Calculated properties

formula & space group & case & theory & remark & result \\
\hline
Al1 H6 Y1 & R-3m & (11-20) face & r2SCAN+rVV10 & - & surface ionization energy 5.88 eV \\
Al4 Bi4 Sc1 & Pm & - & r2SCAN+rVV10 & - & cell volume per atom 25.6 Å3/atom \\
Au2 Pd3 Sn2 & C2/m & (001) face, 13.1 Å thick film & HSE & - & DOS within ~0.2 eV of E$_F$ 0.296 states/eV per atom \\
C$_{14}$H$_{14}$Cl$_2$HgN$_2$O & P-1 & - & HSE06+D3 & doubtful & hole effective mass (harmonic mean over directions) 3.184 mₑ \\
Cl7 Se1 Ta3 & P3m1 & - & r2SCAN+rVV10 & - & hole eff. mass (ab plane) 7.6 mₑ; c-axis hole effective mass 10 mₑ \\
Ga6 Ru5 & Immm & - & r²SCAN & - & ε″ (interband, 0.5 eV) 71; ε″ (interband, 0.75 eV) 30; ε″ (interband, 1 eV) 23; ε″ (interband, 1.25 eV) 24; ε″ (interband, 1.5 eV) 23; ε″ (interband, 2 eV) 18 \\
NpCm$_2$O$_6$ & P-3m1 & - & HSE & - & calculated smallest valence-to-conduction band separation at the same k-point 1.98 eV \\
B2NOF7 & P1 & - & r2SCAN+rVV10 & - & total magnetic moment per atom 0.00 μB/atom \\
Au1 Sn2 Zn1 & R3m & - & r²SCAN & - & cell volume per atom 23.0 Å3/atom \\
Cu2 Ga1 Mn1 & Fm-3m & initial space group: Fm-3m & MACE-MPA-0 (machine-learned potential) & - & enthalpy of formation -0.05 eV per atom \\
Ba3 Ni2 Si6 Th3 Zn4 & C2/m & - & r²SCAN & - & shear modulus 45 GPa; Young's modulus E 112 GPa \\
Al1 Ba2 Sn2 & Ibam & - & r²SCAN & - & Al–Sn nearest-neighbor distance 2.79 Å; Ba–Al nearest-neighbor distance 3.48 Å \\